Calculated properties

According to r2SCAN, Ba3PtAu (Cmmm) has a unit cell volume (Z = 4) of 777.4 Å³. At the GFN1-xTB (tight binding) level, CuPt-ordered Ga2PAs shows a unit cell volume (hexagonal axes) of 277.9 Å³, a number of formula units Z of 3 and a volume per atom of 23.16 Å³.